tetragonal Ga₂Ir₂Y in P4/nmm, tetragonal / DFT-r2SCAN / optical reflectivity R at 450 nm: 55 % / optical reflectivity R at 550 nm: 55 % / optical reflectivity R at 633 nm: 56 % / optical reflectivity R at 650 nm: 57 %
(101)-oriented tetragonal As₄Ba₂Fe₂OTi₂ surface in I4/mmm, tetragonal, As termination above Ti and, on the other side, As termination above Fe / DFT-r2SCAN / averaged surface energy E_surf: 1.08 J/m^2 / mean surface stress (fxx + fyy)/2 (tension positive): 0.4 N/m
Ir2As2TeSe in P21 / TPSS (remark: doubtful: it includes the strain energy of another functional's geometry) / E_f: -0.40 eV per atom
SnSiS3 in P21/c / r²SCAN+rVV10 / average QTAIM atomic volume of Sn: 25.7 Å³ / average QTAIM atomic volume of Si: 5.8 Å³ / average QTAIM atomic volume of S: 29.7 Å³
Be2GeSiP4 in I-4, Si on Be's site, site 2a at 0 0 0, in the growth that favours it most / r²SCAN with HSE06 band edges (remark: further charges may be stable) / midgap formation energy: 0.56 eV
orthorhombic BFN₂Sr₂ in Pnma, orthorhombic, silicon on the boron site (Si_B), at the chemical potential limit most favorable to the defect / r²SCAN with HSE06 band edges / ΔEf(q = +1) with the Fermi energy at the VBM: 1.38 eV / ΔEf(q = 0) with the Fermi energy at the VBM: 2.61 eV / ΔEf(q = -1) with the Fermi energy at the VBM: 4.54 eV / ΔEf(q = -2) with the Fermi energy at the VBM: 8.32 eV / ΔEf(q = -3) with the Fermi energy at the VBM: 12.71 eV
AuS2Br in C2221, (110) surface / r²SCAN+rVV10 / specific surface energy: 0.30 J/m^2
trigonal Cr₂MnO₈ in P-3, trigonal / r²SCAN+U+rVV10 / volume: 12.9 Å3/atom
monoclinic Ge₂S₄Si in P2₁/c, monoclinic, arsenic on the germanium site (As_Ge), Wyck. 4e, frac. coords [0.03, 0.17, 0.28] / DFT-HSE06 / ε(1+/1-) − Ev: 1.68 eV / Ec − ε(1+/1-): 1.36 eV
alpha-Cl₂Pd in Pnnm, orthorhombic / DFT-HSE06 / calculated minimum direct band gap: 2.86 eV
orthorhombic ordered Ga₀.₂₅Al₀.₇₅P₀.₇₅Sb₀.₂₅ in Amm2, orthorhombic / DFT-r2SCAN / me*: 0.17 m_0
Y5Ir2 in C2/c, (001) surface, 10.6 Å film / DFT-r2SCAN / electron work function: 3.16 eV
TaAu5 in C2/m, at 3 GPa / DFT-PBEsol / density of electronic states g(E) within roughly 0.2 eV on either side of the Fermi level: 0.445 states/eV per atom
rhombohedral PSZr₂ in R3m, rhombohedral / DFT-r2SCAN / net magnetic moment μ: 0.00 μB/atom
hexagonal HfNiP in P-6m2, hexagonal, +2.4% (0001) biaxial strain, out-of-plane dimension fixed / PET-OMAD-S (machine-learned potential) / E_strain: 22.49 meV per atom / average of the two in-plane principal stresses (tension taken as positive): 10.30 GPa
Ti5VZn4 in P4/mmm / DFT-r2SCAN (remark: With all its spins parallel, the crystal lies 65 meV per spin above this order in r2SCAN, which is far less than in the model. So its spins don't follow the model, and none of these values can be relied on) / AFM ordering temperature (TN): 227 K / mean-field ordering temperature: 702 K / total magnon bandwidth W_mag: 312 meV / maximum magnon propagation speed: 34 km/s